DFT results

HfPdAgAl (F-43m), at 10 GPa; r²SCAN+SOC; atomic volume 15.9 Å³/atom
Rb2YZn3F12 (R-3m); r2SCAN; absorptive part of the interband relative permittivity at 3 eV 0.13; absorptive part of the interband relative permittivity at 5 eV 0.02
K3NdV2O8 (P21/m); r2SCAN (remark: elastically unstable); elastic constant C<sub>11</sub> 84.4 GPa; elastic constant C<sub>12</sub> 21.9 GPa; elastic constant C<sub>13</sub> 29.4 GPa; elastic constant C<sub>22</sub> 83.6 GPa; elastic constant C<sub>23</sub> 28.0 GPa; elastic constant C<sub>33</sub> 118 GPa
W<sub>2</sub>Mo<sub>3</sub>S<sub>4</sub>Se<sub>6</sub> (Cm), isolated sheet, 1 layer; rev-vdW-DF2; E<sub>vac</sub> − E<sub>VBM</sub> 5.61 eV
Pb<sub>2</sub>GeSbS<sub>5</sub> (Cmc2<sub>1</sub>); r²SCAN+rVV10; average Bader volume per Pb atom 23.8 Å3; average Bader volume per Ge atom 14.7 Å3; average Bader volume per Sb atom 22.0 Å3; average Bader volume per S atom 26.3 Å3
CsLi<sub>3</sub>Pb<sub>4</sub>Cl<sub>12</sub> (Im-3); r²SCAN+rVV10; theoretical electronic band gap 3.50 eV
InAl<sub>3</sub>N<sub>4</sub> (Cm), at 600 K; r2SCAN; cubic anharmonic force as a percentage of the harmonic force at classical thermal displacements 19; four-phonon share of heat-carrying phonon scattering in per cent 6; Wigner coherence term as a percentage of total κ<sub>L</sub> 1
CaZrWO<sub>6</sub> (P-31c); r2SCAN; convex hull distance ΔE<sub>hull</sub> 109 meV atom⁻¹; cohesive energy per atom 6.70 eV per atom; crystal density 5.64 g/cm3; heat of formation with spin-orbit effects included -3.050 eV per atom
Ba4AuN (Cmcm); r2SCAN; unscreened free-carrier plasma energy ħω_p 1.71 eV; minimum unscreened plasma energy over polarizations 1.55 eV; energy of the lowest plasmon mode 6.11 eV; solar absorptance of an opaque sample 60 %; luminous transmittance T<sub>lum</sub> for a 10 nm thin film 56 %; energy width ΔE of the hyperbolic window 0.00 eV
Nd<sub>5</sub>AsSe<sub>4</sub> (Immm), (010) slab; r2SCAN; surface formation energy 0.60 J m⁻²
NiZnAl<sub>4</sub> (I4<sub>1</sub>/amd); r2SCAN; crystal density 4.01 g/cm3; formation energy with respect to competing phases 9 meV atom⁻¹; cohesive energy per atom 3.68 eV per atom; DOS at E<sub>F</sub> 0.30 per eV per atom
Zr2Pt2GaBi (I-42d), (001) surface, ending in Zr2GaBi over 2 Pt, from the bulk band edges; r2SCAN; E<sub>vac</sub> − E<sub>VBM</sub> 4.24 eV